Calculated properties

Q: What does r2SCAN give for strontium yttrium platinum oxide (Sr$_{2}$YPtO$_{6}$) [P2$_{1}$/c, No. 14]?
A: The phonon entropy at 50 K is 19 J/(mol K), the phonon entropy at 100 K is 67 J/(mol K), the phonon entropy at 200 K is 162 J/(mol K), the phonon entropy at 298 K is 237 J/(mol K), the phonon entropy at 600 K is 393 J/(mol K) and the phonon entropy at 1000 K is 516 J/(mol K).

Q: What does PET-OMat, harmonic, at constant volume, on a structure that the potential relaxed and DFT didn't give for NiInO3 [P21/c]?
A: The harmonic heat capacity at 298 K by a learned potential is 102.0 J/(mol K).

In experiments on AlPd2Ce (Pnma), the Sommerfeld coefficient is 110 mJ/(mol K²) (YPd2Si type, polycrystal).
Task: estimate the r2SCAN result for AlPd2Ce [Pnma].
Answer: cohesive energy (E$_{coh}$) 4.81 eV atom⁻¹, electronic density of states at the Fermi level N(E$_{F}$) 0.67 per eV per atom, Sommerfeld constant without mass enhancement 6.28 mJ/(mol K²) and theoretical density 8.10 g/cm³

Q: What does r2SCAN give for potassium palladium oxide (KPd$_{2}$O$_{3}$) [R$\bar{3}$m, No. 166]?
A: The heat capacity C$_{v}$ at 50 K is 23.4 J/(mol K), the heat capacity C$_{v}$ at 100 K is 53.4 J/(mol K), the heat capacity C$_{v}$ at 200 K is 96.0 J/(mol K), the heat capacity C$_{v}$ at 298 K is 118.8 J/(mol K), the heat capacity C$_{v}$ at 600 K is 140.4 J/(mol K) and the heat capacity C$_{v}$ at 1000 K is 146.4 J/(mol K).

Task: estimate the r2SCAN result for Mg(IO3)2 [P21].
Answer: phonon entropy at 50 K 18.9 J/(mol K), phonon entropy at 100 K 59.4 J/(mol K), phonon entropy at 200 K 136.8 J/(mol K), phonon entropy at 298 K 198.9 J/(mol K), phonon entropy at 600 K 332.1 J/(mol K) and phonon entropy at 1000 K 441.0 J/(mol K)

Q: What does PBEsol+DMFT give for Ti2InN [P63/mmc] (+0.8% biaxial strain in the (10-10) plane)?
A: The γ is 7.516 mJ/(mol K²).

Q: What does r2SCAN give for YGeF7 [P21]?
A: The phonon entropy at 50 K is 14.4 J/(mol K), the phonon entropy at 100 K is 53.1 J/(mol K), the phonon entropy at 200 K is 134.1 J/(mol K), the phonon entropy at 298 K is 200.7 J/(mol K), the phonon entropy at 600 K is 340.2 J/(mol K) and the phonon entropy at 1000 K is 450.9 J/(mol K).

Q: What does r2SCAN give for intermetallic Mg$_{6}$AgAu [P$\bar{6}$m2, No. 187]?
A: The ΔE$_{hull}$ is 44 meV atom⁻¹, the cohesive energy (E$_{coh}$) is 2.31 eV atom⁻¹, the electronic density of states at the Fermi level N(E$_{F}$) is 0.29 per eV per atom, the Sommerfeld constant without mass enhancement is 5.52 mJ/(mol K²), the theoretical density is 4.84 g/cm³ and the formation energy with SOC is -0.244 eV atom⁻¹.